Computed values

[r2SCAN meta-GGA] Cu2HgTiSe4 in I-42m (remark: without LO-TO splitting): ω_max(Γ) = 322 1/cm
[r2SCAN meta-GGA] Y3AsSe2(1 0 3) surface in Immm: WF = 2.73 eV
[r2SCAN+rVV10] F-43m CuI(110) on I-42d AgInSe2(110): separation work = 0.68 J m⁻², minimum atom–atom separation across the interface = 2.34 Å, interfacial dipole shift = -0.21 eV
[r2SCAN meta-GGA] Rh4PdPt2 in R-3m: incompressibility = 249 GPa
[DFT (PBEsol)] Mg2Tc3Ge in P63/mmc: mean atomic volume = 16.0 A^3/atom
[r2SCAN meta-GGA] TaCoB3 in Cmcm: real dielectric function ε_1(633 nm) = 2.8, absorptive part ε_2 of the complex permittivity for 633 nm light = 28
[r2SCAN meta-GGA] Ti4Mo in R-3m: intrinsic resistivity at 300 K = 49.7 μΩ·cm; vs measured: Ti0.8Mo0.2 (alloy, Im-3m): resistivity = 118 μΩ cm (298 K)
[r2SCAN+rVV10] Cu3Ge(100)/TiGe2(010) interface: separation work = 1.85 J m⁻², closest atomic contact across the interface = 2.37 Å, CPD = 0.180 eV
[r2SCAN meta-GGA] Ni5CuSi3 in P63/mcm: incompressibility = 214 GPa
[DFT (PBEsol)] Ba2LaTaO6 in R-3, ε_biax = -2% in the (0001) plane: lowest optical phonon frequency at Γ (imaginary shown as negative) = -61.71 1/cm, mean clamped-ion dielectric constant = 4.736, n_avg (long-wavelength limit, mean over directions) = 2.176, n_e − n_o = -0.028
[r2SCAN+rVV10 with HSE06 band edges] ordered ZnTe0.75Se0.25 in P-43m, tellurium vacancy defect (Vac_Te), in the growth regime where the defect forms most readily: formation energy ΔE_f with the Fermi level at the center of the bandgap = 2.42 eV
[rev-vdW-DF2] LuGaCl6 in C2: m_e* = 0.91 m₀
[r2SCAN meta-GGA] VCr2Si in Ama2: incompressibility = 197 GPa
[r2SCAN meta-GGA] Ca2TiIrO6 in P21/c: mean atomic volume = 11.3 A^3/atom
[r2SCAN meta-GGA] PdCrO4 in Cmmm, at a temperature of 300 K: median mean free path of heat-carrying phonons = 55 nm, median group speed of heat-conducting phonon modes = 4.2 km/s, thermal-conductivity-weighted median phonon lifetime = 12 ps
[r2SCAN+rVV10 with HSE06 band edges] Ba4In2Te2Se5 in P4/mbm, tellurium-on-selenium antisite defect (Te_Se), 8k site at (0.34, 0.84, 0.2), growth conditions most favorable to the defect (remark: further charges may be stable): formation energy ΔE_f with the Fermi level at the center of the bandgap = 0.30 eV
[r2SCAN with HSE06 band edges] NiAs-type BaO in P63/mmc, C on O's site, in the growth that favours it most: energy of formation for net charge 0 with the electron chemical potential at the VBM = 3.35 eV, energy of formation for net charge -1 with the electron chemical potential at the VBM = 6.13 eV, energy of formation for net charge -2 with the electron chemical potential at the VBM = 9.62 eV
[r2SCAN meta-GGA] Ni3In2Te2 in C2/m, ε_biax = +0.5% in the (100) plane: cell parameter a = 12.25 Å, cell length b = 3.972 Å, cell parameter along the c axis = 6.442 Å, mass per unit volume = 8.044 g cm⁻³, mean nearest-neighbour distance = 2.549 Å, distance from indium to the closest atom in its first coordination shell = 2.667 Å
[r2SCAN meta-GGA] La2FeRuSi2 in P-4m2: mean combined spin moment of each Fe atom and the polarization it induces = 0.80 Bohr magnetons
[r2SCAN+U] Mn2WO5 in C2/c: energy offset ΔE to the next same-spin valence band = 0.14 eV
[DFT (PBEsol)] ZrTi2O in Cmmm: electronic DOS in a window of about ±0.4 eV centered on the Fermi energy = 0.616 states/eV per atom
[r2SCAN+U+rVV10] Tl2Fe2Cl7 in Cm: energy offset ΔE to the next same-spin valence band = 0.48 eV, E_VBM − E_VBM(opposite spin) = 0.36 eV
[r2SCAN+rVV10] CsCdCmTe3 in Cmcm: theoretical minimum direct band gap = 2.02 eV
[SevenNet-0 (machine-learned potential)] Nb4VRu in P4/mmm: lowest optical phonon frequency at Γ (imaginary shown as negative) = -101.0 1/cm